Calculated properties

Formula	Space group	Case	Functional	Remark	Energy of the cheapest swap of two unlike atoms [eV]
Al3GaAs4	I-43m	-	r2SCAN	-	0.00
ThAl3	P63/mmc	elements: metals	r2SCAN	-	3.69
RbScTe2	R-3m	elements: metals	r²SCAN+rVV10	another defect is cheaper	4.28
Cu2BaO2	I41/amd	-	r2SCAN	-	1.88
NbScN2	P63/mmc	-	r2SCAN	-	2.14
TaSi	Immm	-	r2SCAN	-	4.83
RuCo5Sc6	Immm	-	r2SCAN	-	0.02
suredaite (SnPbS3)	-	-	r²SCAN+rVV10	-	1.67
chalcopyrite cadmium germanium diarsenide	-	-	r2SCAN	-	1.29